DFT (r2SCAN) run on Ru2Sc2C3 in No. 12 finished: E above hull = 57 meV per atom, cohesive energy Ec = 6.60 eV per atom, total DOS at the Fermi energy = 0.46 per eV per atom, Sommerfeld parameter γ from the bare DOS at EF = 7.56 mJ/(mol K²), mass density = 6.20 g/cm3
DFT (r2SCAN) run on SnAg4Sb in No. 123 finished: E above hull = 112 meV per atom, cohesive energy Ec = 2.77 eV per atom, total DOS at the Fermi energy = 0.39 per eV per atom, Sommerfeld parameter γ from the bare DOS at EF = 5.46 mJ/(mol K²), mass density = 9.13 g/cm3, ΔEf with SOC = 0.108 eV per atom
DFT (r2SCAN) run on ZnIr3Sr3 in No. 63 finished: E above hull = 0.0 meV per atom, cohesive energy Ec = 4.40 eV per atom, total DOS at the Fermi energy = 0.54 per eV per atom, Sommerfeld parameter γ from the bare DOS at EF = 8.89 mJ/(mol K²), mass density = 8.92 g/cm3, ΔEf with SOC = -0.365 eV per atom
DFT (r2SCAN) run on Nb2ZrP in No. 63 finished: E above hull = 31 meV per atom, cohesive energy Ec = 6.36 eV per atom, total DOS at the Fermi energy = 0.41 per eV per atom, Sommerfeld parameter γ from the bare DOS at EF = 3.88 mJ/(mol K²), mass density = 7.22 g/cm3